DFT results

With r²SCAN, we obtain for Tl2Cd2(SO4)3 (P212121) a formation enthalpy of -1.49 eV per atom.
Calculations on SrCuMnTe3 (P21/m) with r2SCAN+rVV10 yield a saturation magnetisation μ_0M_s of 0.29 T and a spin polarization at the Fermi level of 81 %.
Calculations on Ca3Ta2O8 (I41/a) with r²SCAN yield an energy above the hull (EAH) of 25 meV per atom, a cohesive energy E_c of 6.76 eV per atom, a density of 5.93 g/cm³ and a formation energy with SOC of -3.309 eV per atom.
Calculations on Te-site As neighboring a Cd vacancy defect in zinc-blende cadmium(II) telluride (F-43m, no. 216) with HSE (remark: As_Te–v_Cd(+3) can rearrange into a lower defect; As_Te–v_Cd(+2) can rearrange into a lower defect; As_Te–v_Cd can rearrange into a lower defect) yield an ε(3+/2+) − E_v of 0.47 eV and an E_c − ε(3+/2+) of 1.05 eV.
Calculations on Ag2CaGeS4 (I222, no. 23) (+1.5% uniaxial strain along [100]) with r²SCAN yield a minimum optical phonon frequency ω_min at the Γ point (imaginary modes negative) of 51.37 1/cm.
Calculations on Au3RhLa4 (Pmm2, no. 25) with r²SCAN (remark: metallic, and in good metals electrons carry most of the heat) yield a B/G of 4.07, a compressional wave velocity of 3.12 km s⁻¹, a transverse speed of sound of 1.34 km s⁻¹, a Debye velocity of 1.52 km s⁻¹, a characteristic Debye temperature Θ of 151 K and an amorphous limit of the lattice thermal conductivity of 0.36 W/m·K.
With HSE, we obtain for GaZn2HgBa (Imm2, no. 44) (at 2 GPa) a density of states within about 0.2 eV of the Fermi energy of 0.438 states/eV per atom.
Calculations on C13H13BrO4S (P-1) with r2SCAN+rVV10 yield an electron effective mass along a direction 14° from [10−1] of 3.1 m₀, an electron effective mass along a direction 20° from [101] of 7.7 m₀ and an electron effective mass at 9° from the normal to the ac plane of 11 m₀.
Calculations on the Ba0.5Sr0.5TiO3/SrSn0.75Ti0.25O3 heterojunction on a (001) SrTiO3 substrate with a dielectric-dependent hybrid + spin-orbit coupling yield a valence band offset (first layer relative to the second layer) of 0.795 eV, a calculated energy gap of the first layer of 3.300 eV and a calculated energy gap of the second layer of 5.517 eV.
With r2SCAN + spin-orbit coupling, we obtain for conduction electrons in UCdBa2O6 (Fm-3m, no. 225) (remark: The undoped crystal's own electrons and holes change the coefficient by 10 μV/K or more up to 10¹⁹ per cm³ at 900 K, and the second set's often at heavier doping and lower temperature too. Those values, of which some even have their sign reversed, hang on the gap, and on giving electrons and holes the same relaxation time. r2SCAN usually makes a gap too narrow. HSE06 gives these bands a gap of 3.32 eV; The electrons are so heavy that they may hop rather than move in bands, which the calculation assumes) a maximum PF/τ at room temperature of 0.15 ×10¹⁰ W/(m K² s), a maximum PF/τ at 600 K of 0.076 ×10¹⁰ W/(m K² s) and a maximum PF/τ at 900 K of 0.051 ×10¹⁰ W/(m K² s).
Calculations on Al2Cr3Ge4 (Fdd2, no. 43) with r²SCAN yield a formation enthalpy of 0.03 eV per atom.
With PBEsol + spin-orbit coupling, we obtain for Nb5Sb4 (I4/m, no. 87) a superconducting Tc (mu* = 0.10) of 0.00 K and a superconducting Tc (mu* = 0.16) of 0.00 K.
Calculations on MnSc2TeO8 (Cmmm, no. 65) (spins alternating (001) planes) with HSE yield an E_onset (α = 10 μm⁻¹) of 3.608 eV, a reflectance (589 nm) of 15.07 %, a refractive index n (λ = 589 nm) of 2.269, an extinction coefficient κ (λ = 589 nm) of 0.000, a refractive index n (λ = 193 nm) of 2.107 and an extinction coefficient κ (λ = 193 nm) of 0.941.
With r²SCAN, we obtain for Pu3GeC (P63/mmc, no. 194) a 6d orbital population per Pu atom (occupied states) of 2.1, a 5f orbital population per Pu atom (occupied states) of 5.3, a centroid of the occupied Pu 5f PDOS (E_F = 0) of -1.31 eV, a 4s orbital population per Ge atom (occupied states) of 1.2, a centroid of the occupied Ge 4s PDOS (E_F = 0) of -8.09 eV and a 4p orbital population per Ge atom (occupied states) of 2.6.
With r2SCAN+rVV10, we obtain for C5H7CdCl2N3O3 (P-1) a vibrational free energy at 50 K of 178 meV per atom, a vibrational free energy at 100 K of 177 meV per atom, a vibrational free energy at 200 K of 168 meV per atom, a vibrational free energy at 298 K of 156 meV per atom, a vibrational free energy at 600 K of 93 meV per atom and a vibrational free energy at 1000 K of -30 meV per atom.
Calculations on Ga4MgY (P-6m2, no. 187) with r²SCAN yield a shear modulus of 30.4 GPa, an elastic modulus of 79.5 GPa, a Poisson's ratio σ of 0.31, a density of 5.72 g/cm³, a bulk modulus of 67.0 GPa and a Ranganathan–Ostoja-Starzewski anisotropy index of 4.0.
Calculations on a H interstitial defect in In5Bi3S12 (C2/m, no. 12) with r2SCAN with HSE06 band edges (remark: further charges may be stable) yield an ε(+/−) − E_v of 2.08 eV and an E_c − ε(+/−) of 0.01 eV.
With r²SCAN, we obtain for BaYSe2F (P4/mmm) (-3% biaxial strain in the (001) plane) a minimum optical phonon frequency ω_min at the Γ point (imaginary modes negative) of 43.73 1/cm, an average high-frequency dielectric constant of 5.146, a polarization-averaged long-wavelength refractive index of 2.268 and a double refraction (n_e − n_o) of -0.326.
Calculations on Hf2Sc2O5Se2 (I4/mmm, no. 139) with r2SCAN+D3(BJ) yield a minimum optical phonon frequency ω_min at the Γ point (imaginary modes negative) of 50.65 1/cm, an average high-frequency dielectric constant of 6.489 and a polarization-averaged long-wavelength refractive index of 2.547.
Calculations on AuAg3La2 (Pmm2, no. 25) with r²SCAN yield an unscreened plasma frequency of 4.22 eV, a root-mean-square Fermi velocity of 4.72 ×10⁵ m/s, a product of electrical resistivity ρ and carrier mean free path λ of 14.3 ×10⁻¹⁶ Ω m², a smallest principal plasma frequency of 3.70 eV, a maximum plasma energy ħω_p of 4.50 eV and an electrical resistivity times electron mean free path (ρ·λ) for transport along the best axis of 12.1 ×10⁻¹⁶ Ω m².
With r2SCAN+rVV10 with HSE06 band edges, we obtain for interstitial H in SbOF3 (P-1) a 0–0 transition energy for hole capture starting from charge state -1 of 3.43 eV, a d_FC (hole capture, initial charge state -1) of 1.47 eV, a mean phonon energy ħω for hole capture at q = -1 of 44 meV, a classical hole capture barrier from the configuration coordinate diagram (initial charge -1) of 0.65 eV, a peak emission energy E_em for hole capture at charge -1 (if radiative) of 1.96 eV and an emission bandwidth at room temperature for hole capture by a center of charge -1 of 0.72 eV.
Calculations on Ca vacancy in Ca2ThSi8O20 (I422) with DD-RSH-CAM (remark: further charges may be stable) yield an ε(−/2−) − E_v of 3.85 eV and an E_c − ε(−/2−) of 5.51 eV.
Calculations on CuP4I (P21, no. 4) with r²SCAN yield a mean Bader charge on copper atoms of 0.39 e, a mean Bader charge on phosphorus atoms of 0.01 e and a mean Bader charge on iodine atoms of -0.43 e.
Calculations on AuTaSbS5 (Pm) with r2SCAN+rVV10 yield a net magnetization of 0.00 μB per atom.
Calculations on Zr2HfS2Te4 (Cm, no. 8) (-1.2% biaxial strain in the (001) plane) with r2SCAN+D3(BJ) yield an a-axis lattice constant of 19.86 Å, a lattice parameter b of 3.831 Å, a cell length c of 6.630 Å, a density of 6.160 g/cm³, a mean nearest-neighbour distance of 2.684 Å and a minimum first-shell coordination distance d_min of Zr of 2.534 Å.
With AM05, we obtain for CdZn2W3Ge6 (Fmmm, no. 69) (remark: doubtful: it includes the strain energy of another functional's geometry) a formation enthalpy of 0.40 eV per atom.
Calculations on orthorhombic inverse perovskite Ca3GeO (Pnma, no. 62) with r2SCAN + spin-orbit coupling (remark: The undoped crystal's own electrons and holes change the coefficient by 10 μV/K or more up to 10¹⁸ per cm³ at 600 K and up to 10¹⁹ at 900 K, and the second set's often at heavier doping and lower temperature too. Those values hang on the gap, and on giving electrons and holes the same relaxation time. r2SCAN usually makes a gap too narrow. HSE06 gives these bands a gap of 0.65 eV) yield an intrinsic σ/τ along the a axis at room temperature of 0.00075 ×10¹⁸ per Ω m s, an intrinsic σ/τ along the a axis at 600 K of 0.094 ×10¹⁸ per Ω m s and an intrinsic σ/τ along the a axis at 900 K of 0.63 ×10¹⁸ per Ω m s.
Calculations on RhRuZrZn (F-43m, no. 216) with HSEsol yield a minimum optical phonon frequency ω_min at the Γ point (imaginary modes negative) of 185.2 1/cm.
Calculations on Tl4HgU3O12 (Im-3m) with HSE yield a calculated band gap in the presence of spin-orbit coupling of 2.66 eV.
With PET-OMat-S (machine-learned potential), we obtain for GaZnMg (P-6m2, no. 187) a minimum optical phonon frequency ω_min at the Γ point (imaginary modes negative) of 96.18 1/cm.
Calculations on Fe3YSi2 (P6/mmm, no. 191) with r²SCAN yield a largest atomic magnetic moment of 2.29 Bohr magnetons, a saturation magnetisation μ_0M_s of 0.00 T, an absolute spin polarisation at the Fermi level of 0.00 % and an E(lowest non-FM order) − E(FM) of -90 meV per magnetic atom.
With Boltzmann equation in r2SCAN+rVV10, with S's mass set to 127.6, we obtain for ZrCu2Cs2S4 (C222, no. 21) (temperature: 300, mass of: S, mass: 127.6) a relative coherence contribution to the lattice thermal conductivity at room temperature (BTE, r2SCAN, one element's mass changed) of 7.96 %, a Γ_4ph/Γ_total of heat-carrying phonons at room temperature (r2SCAN, BTE, mass of one element changed) of 11.7 %, a phonon mean free path at 50% cumulative lattice thermal conductivity at room temperature (BTE, r2SCAN, one element's mass changed) of 11.8 nm, a lattice thermal conductivity along the a axis at room temperature from the Boltzmann transport equation in r2SCAN with the atomic mass of one element changed of 1.28 W/m·K, a κ_L along b at room temperature (r2SCAN, phonon BTE, modified mass for one element) of 0.77 W/m·K and a κ_L along c at room temperature (r2SCAN BTE, mass of one atomic species changed) of 1.26 W/m·K.